| Formula | Symmetry | Case | Theory | Result |
|---|---|---|---|---|
| LuRhH6 | R-3m | - | DFT (LDA) | cell volume per atom 7.4 A^3/atom |
| Zr₈Co₃Cu | C222, No. 21 | -1% biaxial strain in the (010) plane | vdW-DF2 | cell volume per atom 19.5 A^3/atom |
| Fr₂SnH₆ | P-3m1, No. 164 | - | DFT-PBEsol | lowest q = 0 optical phonon frequency ν_opt (minus sign if imaginary) 45.76 cm⁻¹ |
| Zr3TiF8 | R3m | - | PET-MAD-S 1.6+D3(BJ) (machine-learned potential) | C44 2.78 GPa; highest zone-center phonon frequency of the computed cell 502.2 cm⁻¹; ΔH_mix relative to TiF₂ (R3m) and ZrF₂ (R3m) 16.41 meV per atom; Poisson's ratio νH in the Hill approximation 0.184 |